DFT results

## cubic Cd1 O6 Sr2 U1 (Fm-3m)
SCAN+rVV10 results
conventional cell volume (40 atoms): 615.3 Å³
volume per atom: 15.38 Å³

## triclinic I6 O18 Rb1 Tl3 (P-1)
r2SCAN results
unit cell volume: 493.9 Å³
number of formula units Z: 1

## MgZnCuInS4 (I-4)
PBEsol results
unit cell volume (16 atoms): 332.8 Å³

## B1 indium mononitride
SCAN results
conventional cell volume: 100.6 Å³
number of atoms in the cell: 8